Computed values

| crystal | space group | theory | result |
|---|---|---|---|
| SrPu₄O₁₂ | C2/m | DFT-HSE06 | theoretical energy band gap 2.01 eV |
| Ca₄GaSi₃ | Pmm2 | DFT-r2SCAN | resistivity × MFP, worst axis 513 ×10⁻¹⁶ Ω m² |